Simulation summary

Crystal & Space group & Functional & Result \\
\hline
Co7 Ga16 Hf6 & Fm-3m, cubic & DFT-r2SCAN & magnetic polarization J 0.12 T; DOS spin polarization at E_F -49 % \\
Tl3Ce3SnS8 & R-3m & r2SCAN+rVV10 & magnetic polarization J 0.024 T; DOS spin polarization at E_F 26 % \\
Cu2 O1 Zr4 & Fd-3m, cubic & DFT-r2SCAN & magnetic polarization J 0.12 T; DOS spin polarization at E_F -14 % \\
Am1 Cl6 Cs2 & I4/mmm, tetragonal & r2SCAN+rVV10 & magnetic polarization J 0.20 T \\
Cu1 Pa2 Rb1 S5 & I4/mcm, tetragonal & DFT-r2SCAN & magnetic polarization J 0.12 T; DOS spin polarization at E_F 88 % \\
Co9 Mg1 Y2 & R3m, rhombohedral & DFT-r2SCAN & magnetic polarization J 0.94 T \\
Fe1 Nb4 Si3 & I4/mcm, tetragonal & DFT-r2SCAN & magnetic polarization J 0.24 T; DOS spin polarization at E_F -25 % \\
Se3 Th2 & Pnma, orthorhombic & r2SCAN+rVV10 & magnetic polarization J 0.025 T; DOS spin polarization at E_F -28 % \\
Cr4 Ni1 Ti9 & P63/mmc, hexagonal & DFT-r2SCAN & magnetic polarization J 0.081 T; DOS spin polarization at E_F -58 % \\
In1 La4 Zn1 & C2/m, monoclinic & DFT-r2SCAN & magnetic polarization J 0.15 T; DOS spin polarization at E_F 29 % \\
Cr1 La1 O6 Pu1 & P-31c, trigonal & DFT-r2SCAN & magnetic polarization J 0.46 T \\
B2 Co5 Mg2 V1 & P4/mbm, tetragonal & DFT-r2SCAN & magnetic polarization J 0.011 T; DOS spin polarization at E_F 7 % \\
Ca2 F8 Mo1 & C2/m, monoclinic & r2SCAN+U & magnetic polarization J 0.15 T \\
Ba1 Ca2 Pt1 Sr1 & P4/mmm, tetragonal & DFT-r2SCAN & magnetic polarization J 0.034 T; DOS spin polarization at E_F -36 % \\
Co8 Mg1 Zr3 & R3m, rhombohedral & DFT-r2SCAN & magnetic polarization J 0.63 T; DOS spin polarization at E_F -45 % \\
Y2CuFeO6 & P21/c & r2SCAN+U & magnetic polarization J 0.32 T \\
Ca1 Cu4 O24 Re3 Sr8 & Pm-3m, cubic & DFT-r2SCAN & magnetic polarization J 0.023 T \\
Fe4 Sc1 V1 & F-43m, cubic & DFT-r2SCAN & magnetic polarization J 0.87 T; DOS spin polarization at E_F -41 % \\
NbNi4B2 & Cmmm & DFT-r2SCAN & magnetic polarization J 0.11 T; DOS spin polarization at E_F -23 % \\
Ag6 Ge1 Mn1 S8 & F-43m, cubic & DFT-r2SCAN & magnetic polarization J 0.049 T; DOS spin polarization at E_F 50 % \\
Ba2 Cu3 F10 & C2/m, monoclinic & DFT-r2SCAN & magnetic polarization J 0.17 T \\
Ge1 La1 Mg1 & Pnma, orthorhombic & DFT-r2SCAN & magnetic polarization J 0.12 T; DOS spin polarization at E_F -12 % \\
Fe4 Ga1 Ge1 Ir2 & P-4m2, tetragonal & DFT-r2SCAN & magnetic polarization J 1.26 T; DOS spin polarization at E_F -32 % \\
Se6 U2 Zr1 & C2/m, monoclinic & r2SCAN+rVV10 & magnetic polarization J 0.18 T \\
Ca2CoFeO6 & P-1 & r2SCAN+U & magnetic polarization J 0.77 T; DOS spin polarization at E_F 100 % \\
Ir3 Ni5 & P4/mmm, tetragonal & DFT-r2SCAN & magnetic polarization J 0.47 T; DOS spin polarization at E_F -59 % \\
Ca3 Fe2 Mn6 O24 Sr5 & Pm, monoclinic & r2SCAN+U & magnetic polarization J 0.37 T; DOS spin polarization at E_F 76 % \\
Cr1 Ni4 Sc1 & F-43m, cubic & DFT-r2SCAN & magnetic polarization J 0.87 T; DOS spin polarization at E_F -40 % \\
Li15 O48 Ta16 & R3, rhombohedral & DFT-r2SCAN & magnetic polarization J 0.014 T; DOS spin polarization at E_F -82 % \\
C1 Hf1 In1 Ti2 & P4/mmm, tetragonal & DFT-r2SCAN & magnetic polarization J 0.062 T; DOS spin polarization at E_F 11 % \\
Ru1 Sn2 Y6 & P-62m, hexagonal & DFT-r2SCAN & magnetic polarization J 0.048 T; DOS spin polarization at E_F 0.0 % \\
HfFeSb & F-43m & DFT-r2SCAN & magnetic polarization J 0.20 T; DOS spin polarization at E_F -100 % \\